Computed values

## BGSe [#7]
vdW-DF3-opt2 results
cell volume V: 632.4 Å³
number of atoms in the cell: 24

## ZnYPd2 intermetallic [#123]
DFT-r2SCAN results
cell volume V: 70.66 Å³
number of atoms in the cell: 4
volume per atom: 17.66 Å³

## CsGeIBr2 [#123]
DFT-PBE results
cell volume V (5 atoms): 189.9 Å³

## MgNi2O3 (magnesium nickel oxide) [#12]
rigid-ion Morse (force field) results
cell volume V (24 atoms): 223.2 Å³

## Ga5SbAs6 [P3m1]
GFN1-xTB (tight binding) results
cell volume V (Z = 1): 298.8 Å³

## NpPd2Si2 (neptunium palladium silicide) [#139]
DFT-r2SCAN results
cell volume V (10 atoms): 174.2 Å³

## BaAlAuGa2 intermetallic [#44]
r²SCAN+SOC results
cell volume V (Z = 2): 224.8 Å³
volume per atom: 22.48 Å³

## KBiZr2O6 (potassium bismuth zirconium oxide) [#146]
LAK results
cell volume V (hexagonal axes, 30 atoms): 441.5 Å³